crystal, space group, case, functional, longitudinal elastic constant cl (input to AMSET) [GPa]
Li2MgSiS4, Pmn21, -, strained cells' stresses (r2SCAN), 70
RbScTe2, R-3m, -, strained cells' stresses (r2SCAN+rVV10), 62
TlInSe2, R-3m, "temperature: 600, carriers: electrons, doping: 19", strained cells' stresses (r2SCAN+rVV10), 80
ordered PdI0.5Cl1.5, No. 1, "temperature: 300, bands: hse06, carriers: holes, doping: 19", strained cells' stresses (r2SCAN+rVV10), 33